[r2SCAN meta-GGA] Hf3Pt12Ga (P4/mmm): energy above the convex hull = 0.0 meV/atom, cohesive energy E_c = 6.62 eV atom⁻¹, N(E_F) = 0.29 per eV per atom, unrenormalized Sommerfeld coefficient γ_0 = 10.9 mJ/(mol K²), volumetric mass density = 19.35 g/cm3, ΔE_f with SOC = -0.963 eV atom⁻¹
[r²SCAN+rVV10] Nb2Te (P4/nmm): energy above the convex hull = 3 meV/atom, cohesive energy E_c = 5.70 eV atom⁻¹, N(E_F) = 0.74 per eV per atom, unrenormalized Sommerfeld coefficient γ_0 = 5.22 mJ/(mol K²), volumetric mass density = 8.03 g/cm3, ΔE_f with SOC = -0.344 eV atom⁻¹
[r2SCAN meta-GGA] LaZnAl2Si (I4mm): energy above the convex hull = 3 meV/atom, cohesive energy E_c = 3.93 eV atom⁻¹, N(E_F) = 0.48 per eV per atom, unrenormalized Sommerfeld coefficient γ_0 = 5.70 mJ/(mol K²), volumetric mass density = 4.90 g/cm3
[r2SCAN meta-GGA] CoRhCuGe (F4̄3m): energy above the convex hull = 122 meV/atom, cohesive energy E_c = 4.64 eV atom⁻¹, N(E_F) = 0.32 per eV per atom, unrenormalized Sommerfeld coefficient γ_0 = 3.00 mJ/(mol K²), volumetric mass density = 9.93 g/cm3
[r2SCAN meta-GGA] SrZn2SnSi (I4mm): energy above the convex hull = 60 meV/atom, cohesive energy E_c = 2.87 eV atom⁻¹, N(E_F) = 0.18 per eV per atom, unrenormalized Sommerfeld coefficient γ_0 = 2.10 mJ/(mol K²), volumetric mass density = 5.57 g/cm3, ΔE_f with SOC = -0.333 eV atom⁻¹
[r2SCAN meta-GGA] Co₂Ni₃Pt (R3̄m): energy above the convex hull = 35 meV/atom, cohesive energy E_c = 4.89 eV atom⁻¹, N(E_F) = 0.98 per eV per atom, unrenormalized Sommerfeld coefficient γ_0 = 13.92 mJ/(mol K²), volumetric mass density = 11.73 g/cm3, ΔE_f with SOC = -0.043 eV atom⁻¹
[r2SCAN meta-GGA] ScPt9Ga2 (P4/mmm): energy above the convex hull = 7 meV/atom, cohesive energy E_c = 5.76 eV atom⁻¹, N(E_F) = 0.65 per eV per atom, unrenormalized Sommerfeld coefficient γ_0 = 18.4 mJ/(mol K²), volumetric mass density = 17.65 g/cm3, ΔE_f with SOC = -0.654 eV atom⁻¹
[r²SCAN+rVV10] Ba4La3YTe8 (R-3m): energy above the convex hull = 32 meV/atom, cohesive energy E_c = 4.79 eV atom⁻¹, N(E_F) = 0.48 per eV per atom, unrenormalized Sommerfeld coefficient γ_0 = 18.1 mJ/(mol K²), volumetric mass density = 5.83 g/cm3, ΔE_f with SOC = -1.906 eV atom⁻¹